Q: What does r2SCAN+rVV10 give for In₂CaSe₄ [#97]?
A: The G-modulus is 15.5 GPa, the E is 40.7 GPa, the negative ratio of transverse to axial strain is 0.31, the density ρ is 5.09 g cm⁻³, the bulk modulus B is 35.0 GPa and the universal elastic anisotropy index is 2.8.

Task: estimate the r2SCAN+SOC result for Y4Zr3O12 [P-1].
Answer: spin splitting ΔEVB 0.00 meV, spin-splitting coefficient αVB 0.00 eV Å, SOC-induced conduction-band spin splitting 0.00 meV and spin-splitting parameter α of the conduction band 0.00 eV Å